Computed values

KEu(SO$_{4}$)F (space group P-1) by r²SCAN -> spin splitting between the valence band edges 5.07 eV, opposite-spin CBM relative to the overall CBM 0.21 eV
La4MgMo2O12 (space group P-1) by r2SCAN+U -> C$_{11}$ 193 GPa, C$_{12}$ 82.0 GPa, C$_{13}$ 71.9 GPa, C$_{22}$ 138 GPa, C$_{23}$ 75.8 GPa, C$_{33}$ 188 GPa
MgBeSi$_{2}$As$_{4}$ (space group I-4) by r²SCAN (remark: without LO-TO splitting) -> ω$_{max}$(Γ) 476 cm⁻¹
La2AgAuGe2 (space group P-6m2) by r²SCAN -> La 5d partial density of states at the Fermi level per eV per La atom 0.32, La 4f partial density of states at the Fermi level per eV per La atom 0.018, Ag 4d partial density of states at the Fermi level per eV per Ag atom 0.025, Au 5d partial density of states at the Fermi level per eV per Au atom 0.026, Ge 4s partial density of states at the Fermi level per eV per Ge atom 0.003, Ge 4p partial density of states at the Fermi level per eV per Ge atom 0.053
Ti3Nb2Pt (space group Cmmm) by r²SCAN -> volume-normalised absorption cross-section of a small spherical particle in water over 400–700 nm 13 μm²/μm³, volume-normalised absorption cross-section of a small spherical particle in water over 700–1350 nm 3.5 μm²/μm³
Pd$_{2}$Pt$_{4}$Bi (space group C2/m) by r²SCAN -> number of electrons in occupied 4d states per Pd atom 9.3, DOS-weighted average of E − E$_{F}$ over occupied Pd 4d states -2.84 eV, number of electrons in occupied 5d states per Pt atom 9.0, DOS-weighted average of E − E$_{F}$ over occupied Pt 5d states -3.02 eV, number of electrons in occupied 6s states per Bi atom 1.7, DOS-weighted average of E − E$_{F}$ over occupied Bi 6s states -11.54 eV
Ho$_{3}$SnN (space group Pm-3m) by r²SCAN -> 633 nm reflectivity contrast between light polarizations 0 points, color coordinate difference a* − b* 19.8
PbGeS2 (space group P21/c) by HSE06 -> computed E$_{g}$^dir 2.03 eV, computed energy gap including spin-orbit interaction 1.55 eV
Y6FeAl2 (space group P-62m) by r²SCAN -> computed bandgap energy 0.00 eV
BaPd$_{3}$Te$_{2}$ (space group C2/m) by r²SCAN -> Ba 5d partial density of states at the Fermi level per eV per Ba atom 0.24, Pd 4d partial density of states at the Fermi level per eV per Pd atom 0.45, Te 5s partial density of states at the Fermi level per eV per Te atom 0.021, Te 5p partial density of states at the Fermi level per eV per Te atom 0.50
KNa$_{2}$BO$_{3}$ (space group Pmmn), N$_{\mathrm{O}}$, site 4f at 0.54 0.25 0.66 by DD-RSH-CAM -> transition level ε(0/+) measured from the VBM 0.85 eV, transition level ε(0/+) measured down from the CBM 6.73 eV, transition level ε(-/0) measured from the VBM 5.48 eV, transition level ε(-/0) measured down from the CBM 2.09 eV
Y6AlSb2 (space group P-62m) by r2SCAN+rVV10 -> volume dependence of the magnetic moment, ∂ln m/∂ln V 0.27, inverse volume compressibility 62.7 GPa
Ca$_{3}$Zn$_{3}$Al (space group Cmcm) by r²SCAN -> median phonon energy weighted by contribution to the resistivity at 77 K 14 meV
Ti$_{5}$Ge$_{3}$O (space group P6$_{3}$/mcm) by r²SCAN -> shortest Ti–O bond length 2.19 Å, first-neighbor distance r(Ti–Ti) 2.61 Å, shortest Ti–Ge bond length 2.63 Å
Sr$_{3}$TiTaO$_{7}$ (space group I4mm) by r²SCAN -> heat of formation -3.28 eV/atom
InGa$_{2}$N$_{3}$ (space group Cmc2$_{1}$) by r2SCAN+SOC -> intrinsic Seebeck coefficient along the a axis at 900 K -598 uV/K, b-axis Seebeck coefficient α$_{b}$ (undoped, T = 900 K) -599 uV/K, undoped c-axis Seebeck coefficient at 900 K -621 uV/K
Al$_{7}$As$_{5}$Sb$_{2}$ (space group I-4m2), O$_{\mathrm{i}}$ (q = 0), 28-atom cell, from the pure elements by MACE-MPA-0 (machine-learned potential) -> E$_{f}$ -2.44 eV
NiIrSe$_{4}$ (space group C2/m) by r2SCAN+rVV10 -> ε$_{1}$ at 633 nm -2.5, absorptive part ε$_{2}$ of the complex permittivity for 633 nm light 15
BaAgBSe$_{3}$ (space group C2/m) by HSE06 -> computed bandgap energy 1.80 eV
BaPdGaSi$_{2}$ (space group I4mm) by HSE06 -> mean atomic volume 20.6 Å3/atom
Mg$_{3}$MnAu$_{6}$ (space group P2$_{1}$/m) by r²SCAN -> computed energy gap including spin-orbit interaction 0.00 eV
Pb$_{6}$SSe$_{4}$Te (space group P3m1), -2.4% biaxial strain in the (0001) plane by r²SCAN -> computed bandgap energy 0.32 eV
ordered Cs$_{0.25}$Rb$_{0.75}$I$_{2}$ (space group Cm) by DD-RSH-CAM+SOC -> computed bandgap energy 1.97 eV
Sm3Tl5 (space group Cmcm) by r²SCAN -> volume-normalised absorption cross-section of a small spherical particle in water over 400–700 nm 15 μm²/μm³, volume-normalised absorption cross-section of a small spherical particle in water over 700–1350 nm 4.6 μm²/μm³
Ti$_{2}$VTe$_{4}$ (space group Cm) by HSE06 -> computed E$_{g}$^dir 0.62 eV
Mg$_{4}$HfIn$_{7}$ (space group P-3m1) by r²SCAN -> volume-normalised absorption cross-section of a small spherical particle in water over 400–700 nm 6.4 μm²/μm³, volume-normalised absorption cross-section of a small spherical particle in water over 700–1350 nm 1.9 μm²/μm³
CuInTeS (space group I212121), (011) surface, ending in Te over In, from the bulk band edges by HSE06 -> surface ionization potential 5.16 eV
EuHBr (space group P4/nmm) by r2SCAN and HSE06 -> position of the strongest infrared absorption band 782 cm⁻¹, highest infrared intensity among the vibrational modes 1822 km/mol, total integrated IR intensity 2725 km/mol, highest polar LO phonon frequency 1012 cm⁻¹
In$_{3}$AsSb$_{2}$ (space group P-3m1), -0.8% uniaxial strain along [0001] by r²SCAN -> mean atomic volume 26.4 Å3/atom
Bi$_{2}$Te$_{3}$(0001)/PbI$_{2}$(0001) [4H polytype] interface by r2SCAN+rVV10 -> ideal work of separation 0.22 J/m², minimum interfacial distance 4.16 Å, interface dipole Δ 0.08 eV
Zr3AsTe3 (space group P63/m) by PBEsol -> incompressibility 53 GPa
Zr2Cr3Fe (space group C2/m) by r²SCAN -> ⟨V$_{Bader}$⟩(Zr) 15.7 Å3, ⟨V$_{Bader}$⟩(Cr) 16.1 Å3, ⟨V$_{Bader}$⟩(Fe) 17.7 Å3